Calculated properties

Calculations on Au5CuSc6 (#65) with DFT-r2SCAN yield a mean atoms-in-molecules (AIM) basin volume for Sc of 11.1 Å3, a mean atoms-in-molecules (AIM) basin volume for Cu of 20.7 Å3 and a mean atoms-in-molecules (AIM) basin volume for Au of 28.2 Å3.
Calculations on CrMnCa2O6 (#2) with r²SCAN+U yield a formation energy of -2.6 eV per atom.
With DFT-r2SCAN, we obtain for TiZnGa2 (P4/mmm) an ε_2^inter(3 eV) of 15 and an ε_2^inter(5 eV) of 16.
With r²SCAN+D3(BJ), we obtain for SnPt2Se6 (P-3m1) a wavenumber of the lowest-lying optical phonon at the Brillouin zone centre (negative if imaginary) of 21.05 cm^-1.
Calculations on Rb4SiO4 (#15) with DFT-r2SCAN yield a hull distance of 0.0 meV atom⁻¹, an atomization energy per atom of 4.26 eV per atom and a crystallographic density D_x of 3.99 g/cm^3.
With DFT-r2SCAN, we obtain for K2Cu(CO3)2 (Fdd2) a net magnetic moment μ of 0.1 Bohr magnetons per atom.
Calculations on Fe3B2O6 (#58) with r²SCAN+U yield a B/G of 2.67, a longitudinal wave velocity of 7.06 km/s, a sound velocity v_T (shear mode) of 3.53 km/s, a mean sound speed of 3.96 km/s, a Debye temperature (Θ_D) of 548 K and a theoretical minimum κ_L of 1.7 W/mK.
With r²SCAN+rVV10, we obtain for Fm-3m Al(100) on P4/nmm CaHCl(001) (remark: this method failed a lab check: work of separation) a work of interfacial separation of 0.225 J m⁻².
With r²SCAN with spin–orbit coupling, we obtain for Ni3Nb2Se8 (#55) a hole-band spin splitting of 0.00 meV, a spin-splitting coefficient α_VB of 0.00 eV Å, a conduction band spin-splitting energy of 0.00 meV and a spin-splitting parameter α of the conduction band of 0.00 eV Å.
With r²SCAN+rVV10, we obtain for La6P5S (#12) a stiffness coefficient c44 of 63.6 GPa, a stiffness coefficient c55 of 63.3 GPa, a stiffness coefficient c66 of 49.1 GPa, a stiffness coefficient c15 of -20.0 GPa, a stiffness coefficient c25 of 20.1 GPa and a stiffness coefficient c35 of 0.1 GPa.
With r²SCAN with HSE06 band edges, we obtain for an O atom occupying an As lattice site in Zn2Sr2As3 (#12) (4i site, fractional coordinates 0.35, 0, 0.71, growth regime where this defect forms most readily) (remark: further charges may be stable) a midgap formation energy of 2.17 eV.
Calculations on Pd3InAl2 (P4/mmm) with DFT-r2SCAN yield a bulk modulus of 152 GPa.
Calculations on P63/mmc C(0001) on P-3m1 Ti2O(0001) with r²SCAN+rVV10 yield a work of interfacial separation of 2.18 J m⁻², a minimum interfacial distance of 2.20 Å and a contact potential difference Φ(C) − Φ(Ti2O) of -0.40 eV.
With r²SCAN with HSE06 band edges, we obtain for a C atom occupying an O lattice site in alpha-B6O (remark: further charges may be stable) a ZPL for capture of a valence-band hole (initial charge state -1) of 2.12 eV, a structural relaxation energy after a defect of charge -1 captures a hole of 0.16 eV, an average phonon energy for hole capture in charge state -1 of 90 meV, a lower limit of the Huang-Rhys parameter for hole capture at q = -1 of 1.8, a classical barrier height E_b for nonradiative h⁺ capture at q = -1 of 6.07 eV and an emission maximum assuming radiative hole capture by a center of charge -1 of 1.96 eV.
With optPBE-vdW, we obtain for a (0001) slab of ErH3O3 (#176) (slab thickness = 7.0 Å) (remark: not the ground state) a largest local spin magnetic moment μ_spin of 2.879 μ_B.
With DFT-HSE06, we obtain for an O monovacancy in amorphous HfO2 (averaged over sites) (remark: this method missed its lab check; a learned potential made the glass) a vertical level position in the gap measured from E_V, charge change +1 to +2 of 2.96 eV, an E_C − E_t, vertical transition +1 → +2 of 2.68 eV, a vertical level position in the gap measured from E_V, charge change +1 to 0 of 5.27 eV, an E_C − E_t, vertical transition +1 → 0 of 0.37 eV, a vertical level position in the gap measured from E_V, charge change 0 to +1 of 2.86 eV and an E_C − E_t, vertical transition 0 → +1 of 2.77 eV.
With r²SCAN+rVV10 shifted to the HSE06 gap, we obtain for GaAgAt4 (#82) a calculated absorption threshold measured from the band-gap energy of 0.05 eV, a direct absorption onset at α = 10 μm⁻¹ of 2.81 eV, a direct contribution to the absorption coefficient at 589 nm of 0.00 per μm and an ideal solar conversion efficiency of a 0.5 micron thick PV cell without phonon-assisted absorption of 15.7 %.
Calculations on Ga2Mo3TaC2 (#156) with DFT-r2SCAN yield a calculated band gap E_g of 0.0 eV.
With r²SCAN+rVV10, we obtain for Bi2VY6 (#189) an Y-4d N(E_F) per eV per Y atom of 0.63, a V-3d N(E_F) per eV per V atom of 0.34, a Bi-6s N(E_F) per eV per Bi atom of 0.008 and a Bi-6p N(E_F) per eV per Bi atom of 0.061.
Calculations on Y5PTe5 (#12) with r²SCAN+rVV10 yield a stiffness coefficient c11 of 112 GPa, a stiffness coefficient c12 of 16.9 GPa, a stiffness coefficient c13 of 34.5 GPa, a stiffness coefficient c22 of 152 GPa, a stiffness coefficient c23 of 17.5 GPa and a stiffness coefficient c33 of 113 GPa.
Calculations on SnAl2Ga3La3O14 (#150) with r²SCAN with spin–orbit coupling yield a r2SCAN E_g w/ SOC of 4.47 eV.
Calculations on Y2NBr3 (C2/m) with r²SCAN+D3(BJ)-ATM yield a formation energy of -2.3 eV per atom.
Calculations on IrLa6Te5 (#12) with r²SCAN+rVV10 yield a shortest La–Ir distance of 2.91 Å and a shortest La–Te distance of 3.23 Å.
With DFT-r2SCAN, we obtain for GaZn3MgAsSe4 (#160) a calculated band gap E_g of 1.5 eV.
With DFT-r2SCAN, we obtain for Al2Sr3Si2 (#71) a net magnetic moment μ of 0.0 Bohr magnetons per atom.
Calculations on electron carriers in cubic perovskite PbCsF3 with HSE06 with spin–orbit coupling yield a Seebeck coefficient at 600 K and a carrier concentration of 1e+18 cm⁻³ of -464 μV/K, a Seebeck coefficient at 600 K and a carrier concentration of 1e+19 cm⁻³ of -270 μV/K and a Seebeck coefficient at 600 K and a carrier concentration of 1e+20 cm⁻³ of -106 μV/K.
Calculations on monolayer WS2 on ZrN(100) with r²SCAN+rVV10 yield an ideal work of separation (unrelaxed) of 1.03 J m⁻², a vertical distance between the monolayer and the surface of 2.90 Å, a work function Φ of the contact of 2.19 eV and an E_vac(with sheet) − E_vac(without sheet) of 1.90 eV.
With r²SCAN+rVV10, we obtain for GaC4N2H4I3 (#2) a hull distance of 204 meV atom⁻¹, an atomization energy per atom of 4.24 eV per atom, a crystallographic density D_x of 3.29 g/cm^3 and a formation energy with SOC of -0.156 eV per atom.
With DFT-r2SCAN, we obtain for RhZr6As2 (#189) a Zr-4d N(E_F) per eV per Zr atom of 0.91, a Rh-4d N(E_F) per eV per Rh atom of 0.31, an As-4s N(E_F) per eV per As atom of 0.009 and an As-4p N(E_F) per eV per As atom of 0.080.
With DFT-r2SCAN, we obtain for the MgCu2/ZnO(000-1) contact an interfacial energy of -1.96 J m⁻².
Calculations on an atomically thin sheet of Pt5Se9Te (#8) (2L) with DFT (LDA) (remark: doubtful) yield a VBM depth below vacuum of 5.2 eV.
With PET-OMat-S+D3(BJ) (machine-learned potential), we obtain for GeBiTe2Se (C2) (-1% biaxial strain in the (001) plane) a wavenumber of the lowest-lying optical phonon at the Brillouin zone centre (negative if imaginary) of 20.38 cm^-1.